According to r2SCAN+rVV10, the Rh(111)/TaN-terminated Ta<sub>2</sub>N(10−11) (ε-Fe2N type) interface (remark: this method failed its lab check) has a work of separation of 3.80 J/m², a work of adhesion (at most twice the metal's surface energy) of 3.80 J/m² and a contact angle of 65 degrees.